| crystal | symmetry | system | method | result |
|---|---|---|---|---|
| Cu2Ge | I4/mmm, No. 139 | - | DFT-r2SCAN | interband imaginary permittivity ε″ at 0.5 eV 42; interband imaginary permittivity ε″ at 0.75 eV 43; interband imaginary permittivity ε″ at 1 eV 23; interband imaginary permittivity ε″ at 1.25 eV 14; interband imaginary permittivity ε″ at 1.5 eV 12; interband imaginary permittivity ε″ at 2 eV 14 |
| PbCdSnSe3 | Imm2, No. 44 | - | DFT-r2SCAN | cell volume per atom 26.7 Å3/atom |
| Co2Ni3Al3 | Amm2, No. 38 | pressure: 2.5 GPa | DFT-PBEsol | distance from nickel to the furthest atom in its first coordination sphere 2.933 Å; relative volume change -1.270 % |
| Cs2Au2P2S6 | C2/m, No. 12 | - | r²SCAN+rVV10 | minimum phosphorus–sulfur bond distance d_min 1.98 Å; minimum gold–sulfur bond distance d_min 2.30 Å; minimum cesium–sulfur bond distance d_min 3.56 Å |